Task: estimate the r2SCAN+rVV10 result for Rb$_2$CuBr$_3$ (Pnma).
Answer: vibrational entropy (50 K) 61.8 J/(mol K), vibrational entropy (100 K) 139.8 J/(mol K), vibrational entropy (200 K) 235.2 J/(mol K), vibrational entropy (298 K) 293.4 J/(mol K), vibrational entropy (600 K) 397.2 J/(mol K) and vibrational entropy (1000 K) 473.4 J/(mol K)

Q: What does r2SCAN give for Mn2GeS4 (Pnma)?
A: The vibrational entropy (50 K) is 18.9 J/(mol K), the vibrational entropy (100 K) is 65.1 J/(mol K), the vibrational entropy (200 K) is 148.4 J/(mol K), the vibrational entropy (298 K) is 208.6 J/(mol K), the vibrational entropy (600 K) is 324.8 J/(mol K) and the vibrational entropy (1000 K) is 412.3 J/(mol K).

Q: What does r2SCAN give for alpha-calcium nitride (Ca3N2)?
A: The vibrational entropy (50 K) is 4.5 J/(mol K), the vibrational entropy (100 K) is 24.0 J/(mol K), the vibrational entropy (200 K) is 72.0 J/(mol K), the vibrational entropy (298 K) is 112.0 J/(mol K), the vibrational entropy (600 K) is 192.0 J/(mol K) and the vibrational entropy (1000 K) is 254.0 J/(mol K).
In the lab, Ca3N2 (Ia-3) shows a standard entropy of 100 J/(mol K) (298 K).

Task: estimate the r2SCAN result for RbZn(SO$_4$)Cl (P2$_1$/c).
Answer: vibrational entropy (50 K) 36.8 J/(mol K), vibrational entropy (100 K) 88.8 J/(mol K), vibrational entropy (200 K) 163.2 J/(mol K), vibrational entropy (298 K) 217.6 J/(mol K), vibrational entropy (600 K) 332.0 J/(mol K) and vibrational entropy (1000 K) 426.4 J/(mol K)